{"formula": "Hf₄AuGaN₂", "sg": "P6̄m2", "xc": "r²SCAN", "mean Bader charge (Hf) [e]": 1.66, "mean Bader charge (Au) [e]": -1.51, "mean Bader charge (Ga) [e]": -1.12, "mean Bader charge (N) [e]": -2.01}
{"formula": "CaAu3Ga2", "sg": "C2/m", "xc": "r²SCAN", "mean Bader charge (Ca) [e]": 1.47, "mean Bader charge (Au) [e]": -0.78, "mean Bader charge (Ga) [e]": 0.43}
{"formula": "BaMgSi₂", "sg": "Pnma", "xc": "r²SCAN", "mean Bader charge (Ba) [e]": 1.18, "mean Bader charge (Mg) [e]": 1.49, "mean Bader charge (Si) [e]": -1.33}
{"formula": "FeIrP", "sg": "F4̄3m", "xc": "r²SCAN", "mean Bader charge (Fe) [e]": 0.62, "mean Bader charge (Ir) [e]": -0.45, "mean Bader charge (P) [e]": -0.17}
{"formula": "Fe₆Al₅", "sg": "C2/m", "xc": "r²SCAN", "mean Bader charge (Fe) [e]": -1.00, "mean Bader charge (Al) [e]": 1.20}
{"formula": "Rb₂AgYCl₆", "sg": "P2₁/c", "xc": "r2SCAN+rVV10", "mean Bader charge (Rb) [e]": 0.88, "mean Bader charge (Ag) [e]": 0.65, "mean Bader charge (Y) [e]": 2.16, "mean Bader charge (Cl) [e]": -0.76}
{"formula": "MgCd2RuO6", "sg": "P21/c", "xc": "r²SCAN", "mean Bader charge (Mg) [e]": 1.77, "mean Bader charge (Cd) [e]": 1.36, "mean Bader charge (Ru) [e]": 2.26, "mean Bader charge (O) [e]": -1.13}
{"formula": "RbTl₄Br₂Cl₃", "sg": "Immm", "xc": "r2SCAN+rVV10", "mean Bader charge (Rb) [e]": 0.85, "mean Bader charge (Tl) [e]": 0.70, "mean Bader charge (Br) [e]": -0.67, "mean Bader charge (Cl) [e]": -0.77}
{"formula": "Cs₃CoCl₇", "sg": "P2₁/c", "xc": "r2SCAN+U+rVV10", "mean Bader charge (Cs) [e]": 0.87, "mean Bader charge (Co) [e]": 1.31, "mean Bader charge (Cl) [e]": -0.56}
{"formula": "SrAg₂NiF₆", "sg": "P2₁/c", "xc": "r2SCAN+U", "mean Bader charge (Ag) [e]": 0.77, "mean Bader charge (Sr) [e]": 1.70, "mean Bader charge (Ni) [e]": 1.50, "mean Bader charge (F) [e]": -0.79}
{"formula": "BaYFe₂O₅", "sg": "P4/mmm", "xc": "r2SCAN+U", "mean Bader charge (Ba) [e]": 1.56, "mean Bader charge (Y) [e]": 2.23, "mean Bader charge (Fe) [e]": 1.59, "mean Bader charge (O) [e]": -1.39}
{"formula": "Ni₃CoF₈", "sg": "C222", "xc": "r2SCAN+U", "mean Bader charge (Ni) [e]": 1.50, "mean Bader charge (Co) [e]": 1.53, "mean Bader charge (F) [e]": -0.75}
{"formula": "Co4Au2Si7", "sg": "C2/m", "xc": "r²SCAN", "mean Bader charge (Co) [e]": -0.82, "mean Bader charge (Au) [e]": -0.49, "mean Bader charge (Si) [e]": 0.61}
{"formula": "KIn₂PaCl₈", "sg": "P2/m", "xc": "r2SCAN+rVV10", "mean Bader charge (K) [e]": 0.88, "mean Bader charge (In) [e]": 0.82, "mean Bader charge (Pa) [e]": 2.65, "mean Bader charge (Cl) [e]": -0.64}
{"formula": "C₉H₉N₃O₆", "sg": "P1̄", "xc": "r2SCAN+rVV10", "mean Bader charge (C) [e]": 0.78, "mean Bader charge (H) [e]": 0.11, "mean Bader charge (O) [e]": -0.95, "mean Bader charge (N) [e]": -0.75}
{"formula": "C₁₂H₁₃ClN₂O₄", "sg": "P2₁", "xc": "r2SCAN+rVV10", "mean Bader charge (C) [e]": 0.33, "mean Bader charge (H) [e]": 0.32, "mean Bader charge (O) [e]": -1.26, "mean Bader charge (N) [e]": -1.36, "mean Bader charge (Cl) [e]": -0.28}
{"formula": "SrMoMnP2", "sg": "I-4m2", "xc": "r²SCAN", "mean Bader charge (Sr) [e]": 1.44, "mean Bader charge (Mo) [e]": 0.57, "mean Bader charge (Mn) [e]": 0.65, "mean Bader charge (P) [e]": -1.33}
{"formula": "La₂Ga₃Si₂", "sg": "C2/m", "xc": "r²SCAN", "mean Bader charge (La) [e]": 1.33, "mean Bader charge (Ga) [e]": -0.30, "mean Bader charge (Si) [e]": -0.87}
{"formula": "PaP2O6F2", "sg": "P-3m1", "xc": "r2SCAN+rVV10", "mean Bader charge (Pa) [e]": 2.90, "mean Bader charge (P) [e]": 3.92, "mean Bader charge (O) [e]": -1.51, "mean Bader charge (F) [e]": -0.84}
{"formula": "LaAg6Ga2", "sg": "P4/mmm", "xc": "r²SCAN", "mean Bader charge (La) [e]": 1.55, "mean Bader charge (Ag) [e]": -0.18, "mean Bader charge (Ga) [e]": -0.22}
{"formula": "Ca₂YOsO₆", "sg": "P2₁/c", "xc": "r²SCAN", "mean Bader charge (Ca) [e]": 1.60, "mean Bader charge (Y) [e]": 2.20, "mean Bader charge (Os) [e]": 2.35, "mean Bader charge (O) [e]": -1.29}
{"formula": "KUVO6", "sg": "P21/c", "xc": "r²SCAN", "mean Bader charge (K) [e]": 0.91, "mean Bader charge (U) [e]": 3.06, "mean Bader charge (V) [e]": 2.28, "mean Bader charge (O) [e]": -1.04}
{"formula": "La3Zn2In", "sg": "Cmmm", "xc": "r²SCAN", "mean Bader charge (La) [e]": 1.14, "mean Bader charge (Zn) [e]": -1.10, "mean Bader charge (In) [e]": -1.23}
{"formula": "La6Zn2Al", "sg": "Immm", "xc": "r²SCAN", "mean Bader charge (La) [e]": 0.71, "mean Bader charge (Zn) [e]": -1.24, "mean Bader charge (Al) [e]": -1.77}